Calculated properties

* Cd₂SnGeP₄ (I-4), (1 1 0) surface plane, P-terminated, with CdSn beneath, from the bulk band edges: HSE06 surface ionization energy 5.51 eV
* Na2InNpCl8 (P-1): HSE06 calculated energy gap 2.43 eV
* P3121 AlAsO4(0001) on P41212 SiO2(101): r²SCAN+rVV10 shortest nearest-neighbor distance across the interface 1.60 Å
* Mg₃Hg₂S₅ (I-4m2): PET-MAD-S 1.6 (machine-learned potential) enthalpy of formation -1.09 eV/atom
* RhIrZn₂ (Fm-3m): r2SCAN lightness in the CIE L*a*b* color space 73, colour parameter a* 1, b* (CIELAB color) -4, C*_ab 4
* Sr₂InTaO₆ (C2/m), Sr_In defect: HSE06 (+1/0) level relative to the valence band maximum 0.70 eV, (+1/0) level's depth below the conduction band minimum 5.02 eV, (0/−1) level relative to the valence band maximum 0.73 eV, (0/−1) level's depth below the conduction band minimum 5.00 eV
* La₆TaO₁₂ (R-3): r2SCAN bulk resistivity times mean free path along the axis where the product is largest 176 ×10⁻¹⁶ Ω m², current spin polarisation P -100 %
* Rb₃AlGa₂O₆ (C2/m): CAM-B3LYP calculated lowest direct band-gap energy E_dir 8.301 eV